Computed values

- SrSbF5 (Pbcm), pair of Sb_Sr and Sr_Sb antisite defects, charge: 0: r2SCAN energy to exchange two nearby atoms 1.08 eV
- SrLaPd2As2 (P-3m1): r2SCAN wavelength (dip in reflectance) 440 nm, reflectance (dip in reflectance) 31 %
- CH7Ga3O (P-1), biaxial ε_∥ = -1.2%, (010) plane: rVV10 lattice constant a 6.387 Å, lattice constant b 6.951 Å, lattice constant c 8.482 Å, density 2.346 g/cm³, mean distance to the nearest neighbour 1.505 Å, shortest distance from Ga to its first shell of neighbours 1.552 Å
- TiGaSi (Cmcm): r2SCAN-L calculated band gap 0.0 eV
- MgYCu4 (F-43m), Ni-on-Cu substitution (Ni_Cu), 1/16 substitution: MACE-MPA-0 (machine-learned potential) substitution energy -0.2 eV
- CaMgFe4O8 (P-31m): HSE06 volume 12 Å³/atom
- CuGeSiP3 (Cm): HSE06 + spin-orbit coupling undoped conductivity over relaxation time (300 K) 0.0023 ×10¹⁸ per Ω m s, undoped conductivity over relaxation time (600 K) 0.26 ×10¹⁸ per Ω m s, undoped conductivity over relaxation time (900 K) 1.6 ×10¹⁸ per Ω m s
- WMoSn (I4/mmm): r2SCAN mean Bader basin volume (W) 16.1 Å³, mean Bader basin volume (Mo) 16.2 Å³, mean Bader basin volume (Sn) 23.8 Å³
- Sr5(BO3)3Br (C2221): r2SCAN static dielectric constant 10
- Mn2InCr3Se8 (R-3m), at T = 600 K: r2SCAN lattice thermal conductivity (a) 3.2 W/(m K), lattice thermal conductivity (b) 3.2 W/(m K), lattice thermal conductivity (c) 3.2 W/(m K)
- AgBiMo2O8 (I-4m2): r2SCAN + spin-orbit coupling undoped Seebeck coefficient (900 K) -827 μV/K
- C(0001) (P63/mmc) grown on La2Pd2O5(100) (P42/m): r2SCAN+rVV10 shortest distance across 2.74 Å, interface dipole -0.16 eV
- HfTiIr2 (Imma): PBEsol longitudinal speed of sound in a polycrystal 4.405 km/s, transverse speed of sound in a polycrystal 2.019 km/s, elastic Debye temperature 269.7 K
- Ca2Ag3USe6 (C2/m): r2SCAN+rVV10 mean Bader basin volume (Ag) 19.8 Å³, mean Bader basin volume (Ca) 13.6 Å³, mean Bader basin volume (U) 19.7 Å³, mean Bader basin volume (Se) 29.7 Å³
- BaAg2Se2 (P-3m1): r2SCAN+rVV10 calculated least direct gap 1.08 eV
- Ba2ScO3F (P4/nmm), -1.6% [001] uniaxial strain: HSE06 lowest optical phonon at the zone centre (negative if imaginary) 46.38 cm⁻¹
- Rb2LiAlH6 (P-3m1): r2SCAN energy above hull 0.0 meV/atom, cohesive energy 2.43 eV/atom, density 2.41 g/cm³
- Sc9HfIn2 (P4/mmm): r2SCAN magnetic moment 0.3 μB/atom
- Fe2Si (P-3m1): r2SCAN (remark: metallic, and in good metals electrons carry most of the heat) electronic thermal conductivity by Wiedemann Franz at 300 K (PBEsol) 29 W/(m K), bulk over shear modulus 1.62, longitudinal sound speed 7.74 km/s, transverse sound speed 4.50 km/s, mean sound speed 5.00 km/s, Debye temperature 678 K, minimum lattice thermal conductivity 1.9 W/(m K)
- ZrNbAl4 (F-43m), biaxial ε_∥ = +1%, (001) plane: HSE06 density of states within about 0.2 eV of the Fermi level 0.354 states/eV per atom, energy relative to the unstrained cell 3.077 meV/atom, mean in-plane stress, positive in tension 2.958 GPa
- Y2Cu4Ga3Sn (P-4m2): r2SCAN states at Fermi level with spin-orbit coupling 0.41 per eV per atom
- Be2Zn2TeS3 (Cm): SevenNet-0 (machine-learned potential) lowest optical phonon at the zone centre (negative if imaginary) 64.83 cm⁻¹
- NbWMo2Si8 (I4/mmm), neutral Mo monovacancy (V_Mo), supercell size: 24 atoms, reference: pure elements: MACE-MPA-0 (machine-learned potential) formation energy 3.5 eV
- W8Pd (I4/mmm): PBEsol elastic constant C33 458.3 GPa, elastic constant C44 113.4 GPa, Poisson's ratio (Hill average) 0.351, longitudinal speed of sound in a polycrystal 4.829 km/s, transverse speed of sound in a polycrystal 2.314 km/s, elastic Debye temperature 309.7 K
- Pb2O3 (P21/c), Cl-on-O substitution (Cl_O), Wyckoff position 4e at (0.37, 0.13, 0.76), chemical potentials fixed by the host's decomposition products: r2SCAN with HSE06 band edges formation energy with Fermi level at valence band top (charge +1) 0.49 eV, formation energy with Fermi level at valence band top (charge -1) 3.94 eV
- Rb4ScPu3S8 (R-3m): r2SCAN+rVV10 magnetisation 0.40 T
- TaFeIrAl (I-4m2), Zn-on-Al substitution (Zn_Al), 1/8 substitution: PBEsol lattice constant a 4.283 Å, lattice constant c 6.076 Å, mean distance from the doped site to its 8 nearest neighbours 2.650 Å, change in volume per atom -0.304 %
- Li2Ba2SbAs (P-6m2): r2SCAN+rVV10 nearest neighbours (Li–As) 2.75 Å, nearest neighbours (Li–Sb) 2.75 Å, nearest neighbours (Li–Ba) 3.49 Å
- RhCoZnAl (F-43m), (110)-oriented surface, 4.1 Å thick film: HSE12s density of states within about 0.2 eV of the Fermi level 0.408 states/eV per atom, spin polarisation near the Fermi level 7.49 %, largest spin moment on one atom 1.982 μB
- VP2O7 (Fdd2), (100)-oriented surface, O termination above P: r2SCAN+U moment within spheres of topmost atoms (V) 0.72 μB
- Cs3RbTl2F9 (P-3m1): r2SCAN plasma frequency 1.63 eV, rms Fermi velocity 4.32 ×10⁵ m/s, resistivity times mean free path 79.7 ×10⁻¹⁶ Ω m², lowest plasma frequency 0.12 eV, highest plasma frequency 2.00 eV, resistivity times mean free path along best axis 53.3 ×10⁻¹⁶ Ω m²
- Ti2NbZn3 (P4/mmm): r2SCAN resistivity times mean free path, ρλ (along c) 22.84 10⁻¹⁶ Ω m²